compound  space group  method  remark  result
Cr4Pd intermetallic  I4/m  optB86b-vdW  -  highest magnetic moment on any atom 1.55 Bohr magnetons; saturation magnetization 0.00 T; absolute spin polarisation at the Fermi level 0.00 %; FM stabilisation energy against the most favourable competing order -45 meV per magnetic atom
NaV2O4  Pmmn  r2SCAN+U  the magnetic order is undecided  highest magnetic moment on any atom 1.37 Bohr magnetons; saturation magnetization 0.42 T; FM stabilisation energy against the most favourable competing order 0.0 meV per magnetic atom
Fe3GaN  R-3m  r2SCAN  -  highest magnetic moment on any atom 2.22 Bohr magnetons; saturation magnetization 0.00 T; absolute spin polarisation at the Fermi level 0.00 %; FM stabilisation energy against the most favourable competing order -14 meV per magnetic atom
Tc2Fe3Ga3 intermetallic  Immm  r2SCAN  -  highest magnetic moment on any atom 2.67 Bohr magnetons; saturation magnetization 0.00 T; absolute spin polarisation at the Fermi level 0.00 %; FM stabilisation energy against the most favourable competing order -24 meV per magnetic atom
ZrMnGe (zirconium manganese germanide)  P4/nmm  r2SCAN  -  highest magnetic moment on any atom 3.66 Bohr magnetons; saturation magnetization 0.79 T; absolute spin polarisation at the Fermi level 6 %; FM stabilisation energy against the most favourable competing order 11 meV per magnetic atom
SrCa3Ni2Ir2O12  Pnn2  r2SCAN  -  highest magnetic moment on any atom 1.57 Bohr magnetons; saturation magnetization 0.00 T; FM stabilisation energy against the most favourable competing order -53 meV per magnetic atom
ScFe  Pm-3m  r2SCAN  -  highest magnetic moment on any atom 2.68 Bohr magnetons; saturation magnetization 0.51 T; absolute spin polarisation at the Fermi level 64 %; FM stabilisation energy against the most favourable competing order 19 meV per magnetic atom
Cu2Au4O3 (copper gold oxide)  C2  r2SCAN  the magnetic order is undecided  highest magnetic moment on any atom 0.92 Bohr magnetons; saturation magnetization 0.00 T; absolute spin polarisation at the Fermi level 0.00 %; FM stabilisation energy against the most favourable competing order -28 meV per magnetic atom